DFT results

crystal & symmetry & system & method & result \\
\hline
Cu2BeF6 & Pnma & - & PBEsol & calculated density 3.93 g/cc \\
dicalcium cuprate & Pmmm & double counting: following, kelvin: 600 & PBEsol+DMFT at 600 K, paramagnetic & largest screened local moment along one axis from paramagnetic DMFT 0.5 μB; largest equal-time local moment along one axis in DMFT 0.85 μB \\